Calculated properties

r2SCAN predicts that RbTlO2 (R-3m) has a vib. entropy (50 K) of 16.0 J/(mol K), a vib. entropy (100 K) of 44.4 J/(mol K), a vib. entropy (200 K) of 91.2 J/(mol K), a vib. entropy (298 K) of 125.2 J/(mol K), a vib. entropy (600 K) of 190.8 J/(mol K) and a vib. entropy (1000 K) of 240.8 J/(mol K). PBEsol predicts that In₄PAs₃ (No. 115) has a softest optical mode frequency at q = 0 (negative if unstable) of 47.90 1/cm, an αV/3 (300 K) of 5.097 10⁻⁶/K, an average Grüneisen parameter at room temperature of 0.623, a Cp at room temperature of 188.72 J/(mol K) and a third-law entropy at 298.15 K of 299.44 J/(mol K).